{"compound": "LiAsWO₆", "space_group": "Imma, #74", "method": "PET-MAD-S 1.6+D3(BJ) (machine-learned potential)", "volume of the conventional unit cell (Z = 4) [Å³]": 473.0}
{"compound": "La₂PtAgZn₄", "space_group": "Amm2, #38", "method": "optB88-vdW", "volume of the conventional unit cell [Å³]": 323.0, "number of atoms in the cell": 16, "volume per atom [Å³]": 20.19}
{"compound": "scheelite YNbO₄", "method": "SevenNet-0 (machine-learned potential)", "volume of the conventional unit cell [Å³]": 308.4, "number of atoms in the cell": 24}
{"compound": "Y2Al2Se", "space_group": "R-3m", "method": "PET-OMat-S (machine-learned potential)", "volume of the conventional unit cell (hexagonal axes, 15 atoms) [Å³]": 350.4}